Calculated properties

According to PET-OMat-S (machine-learned potential), rhombohedral Fe6 V7 (#166) has a cell volume (hexagonal axes) of 474.0 Å³ and a number of atoms in the cell of 39.
According to DFT-r2SCAN, orthorhombic Ca2 Cu3 (#64) has a volume of the conventional unit cell of 395.8 Å³ and a number of formula units Z of 4.
According to LAK, rutile germanium oxide (#136) has a conventional cell volume of 57.55 Å³ and a number of atoms in the cell of 6.
According to DFT (LDA), monoclinic Cu2 Ga2 S2 Se3 Zn1 (#8) has a conventional cell volume of 396.2 Å³ and a number of formula units Z of 2.
According to HSE06+D3, trigonal Be1 Mg1 P2 S6 (#163) has a volume of the unit cell of 364.8 Å³, a number of atoms in the cell of 20 and a volume per atom of 18.24 Å³.
At the DFT-r2SCAN level, tetragonal Ba2 Hf1 O4 (#139) shows a volume of the conventional unit cell of 232.4 Å³ and a number of atoms in the cell of 14.
According to DFT (LDA), trigonal SiSe2 (silicon diselenide) (#164) has a unit cell volume (3 atoms) of 62.37 Å³ and a volume per atom of 20.79 Å³.
According to DFT-r2SCAN, hexagonal S1 Sc2 Te1 (#194) has a cell volume (8 atoms) of 168.2 Å³ and a volume per atom of 21.03 Å³.